Simulation summary

barium silver phosphide (BaAgP) (space group #194); r²SCAN+rVV10; density 5.95 g cm⁻³; energy above the lowest-energy combination of other phases -62 meV/atom; atomisation energy per atom 3.87 eV per atom
lithium barium fluoride (space group #221); r²SCAN+rVV10; density 5.38 g cm⁻³; energy above the lowest-energy combination of other phases -38 meV/atom; atomisation energy per atom 5.15 eV per atom; vs experimental value: density 5.2 g/cm³
hafnium zirconium nitride (Hf12Zr3N2) (space group #2); r2SCAN; density 11.75 g cm⁻³; energy above the lowest-energy combination of other phases 28 meV/atom; atomisation energy per atom 6.54 eV per atom; DOS(EF) 0.75 per eV per atom
intermetallic Mg2Rh2Zn3Pb (space group #194); r2SCAN; density 8.28 g cm⁻³; atomisation energy per atom 2.90 eV per atom; DOS(EF) 0.39 per eV per atom
LiOH (space group P4/nmm); r²SCAN+rVV10; density 1.56 g cm⁻³; energy above the lowest-energy combination of other phases 7 meV/atom; atomisation energy per atom 3.93 eV per atom; vs experimental value: density 1.45 g/cm³ (tetragonal), cohesive energy 1111.1 kJ/mol (298.15 K, atomisation enthalpy at 298 K)
CuVBr4 (space group P-1); r²SCAN+U+rVV10; density 4.82 g cm⁻³
lanthanum gold oxide (LaAuO3) (space group #62); r2SCAN; density 8.61 g cm⁻³; atomisation energy per atom 5.17 eV per atom
titanium trichloride (space group #221); rev-vdW-DF2; density 2.34 g cm⁻³; energy above the lowest-energy combination of other phases 189 meV/atom; DOS(EF) 0.54 per eV per atom; vs experimental value: TiCl3 (phase not stated): density 2.66 g/cm³ (298 K, printed as relative density)
rubidium tribromide (space group #140); r2SCAN; density 3.56 g cm⁻³; energy above the lowest-energy combination of other phases 34 meV/atom; atomisation energy per atom 2.22 eV per atom
niobium copper arsenide (Nb3Cu2As4) (space group #164); r2SCAN; density 7.65 g cm⁻³; energy above the lowest-energy combination of other phases 194 meV/atom; atomisation energy per atom 4.63 eV per atom; DOS(EF) 0.63 per eV per atom
LiAgS (space group Cmme); PBEsol; density 4.65 g cm⁻³
Rb2AgTmCl6 (space group Fm-3m); r²SCAN+rVV10; density 3.81 g cm⁻³; energy above the lowest-energy combination of other phases 13 meV/atom
vanadium dioxyfluoride (space group #9), nonmagnetic calculation; r²SCAN+rVV10; density 3.62 g cm⁻³; atomisation energy per atom 5.55 eV per atom
Ga3Al2As5 (space group I-4m2); r2SCAN; density 4.64 g cm⁻³; energy above the lowest-energy combination of other phases 1 meV/atom; atomisation energy per atom 3.53 eV per atom
intermetallic La5Sm3Mg2Cu2 (space group #216); r2SCAN; density 5.96 g cm⁻³; DOS(EF) 1.04 per eV per atom
sodium cadmium sulfide (Na8Cd3S7) (space group #8); r2SCAN; density 2.84 g cm⁻³; energy above the lowest-energy combination of other phases 74 meV/atom; atomisation energy per atom 2.88 eV per atom
yttrium iron carbide (Y2FeC4) (space group #72); r2SCAN; density 5.19 g cm⁻³; energy above the lowest-energy combination of other phases 6 meV/atom; atomisation energy per atom 6.54 eV per atom; DOS(EF) 0.07 per eV per atom
lithium silver phosphide (Li2AgP) (space group #194); HSE06; density 4.07 g cm⁻³
intermetallic LiSrBi (space group #194); PBE; density 5.62 g cm⁻³; energy above the lowest-energy combination of other phases 12 meV/atom; atomisation energy per atom 2.75 eV per atom
titanium hydride (space group #136); r2SCAN; density 3.382 g cm⁻³; ⟨dNN⟩ 1.815 Å; unit-cell parameter a 4.020 Å; length of lattice vector c 3.031 Å; minimum pair distance r_min around Ti sites 1.815 Å; vs experimental value: TiH2 (phase not stated): density 3.91 g/cm³ (293 K)
chalcopyrite magnesium germanium arsenide; PBE; density 4.02 g cm⁻³; energy above the lowest-energy combination of other phases 20 meV/atom; atomisation energy per atom 3.06 eV per atom
lanthanum gadolinium oxide (space group #156); r2SCAN; density 7.46 g cm⁻³; energy above the lowest-energy combination of other phases 30 meV/atom; atomisation energy per atom 6.97 eV per atom
strontium manganese oxide (SrMn2O4) (space group #11); r²SCAN+rVV10; density 5.44 g cm⁻³; atomisation energy per atom 5.34 eV per atom
TlMoO2F3 (space group #4); r2SCAN; density 5.69 g cm⁻³; energy above the lowest-energy combination of other phases 6 meV/atom; atomisation energy per atom 4.63 eV per atom
rhenium ruthenium aluminum silicide (Re5RuAlSi3) (space group #99); r2SCAN; density 14.22 g cm⁻³; atomisation energy per atom 6.49 eV per atom; DOS(EF) 0.436 per eV per atom
spinel magnesium indium oxide (space group #227); PBEsol; density 5.89 g cm⁻³
potassium sodium lithium oxide (KNaLi2O2) (space group #129); r2SCAN; density 2.57 g cm⁻³; atomisation energy per atom 3.36 eV per atom
(C3H3N3)2(I2) (space group #2); r2SCAN; density 2.17 g cm⁻³; energy above the lowest-energy combination of other phases 412 meV/atom; atomisation energy per atom 4.36 eV per atom
barium lead fluoride (BaPbF4) (space group #123); r2SCAN; density 6.29 g cm⁻³; energy above the lowest-energy combination of other phases 7 meV/atom; atomisation energy per atom 4.76 eV per atom
strontium orthoplumbate (space group #55); PBE; density 6.55 g cm⁻³; energy above the lowest-energy combination of other phases -49 meV/atom; atomisation energy per atom 4.71 eV per atom
manganese oxyhydroxide (space group #15); r²SCAN+U; density 3.67 g cm⁻³; vs experimental value: MnO(OH) (monoclinic, P21/c): density 4.2 g/cm³
perovskite KZnF3 (space group Pm-3m); PBEsol; density 4.012 g cm⁻³; ⟨dNN⟩ 2.197 Å; unit-cell parameter a 4.058 Å; mean distance d_avg of the 6 nearest atoms from the Zn site 2.029 Å; vs experimental value: density 4.02 g/cm³ (perovskite), a = 4.055 Å (cubic perovskite, X-ray diffraction)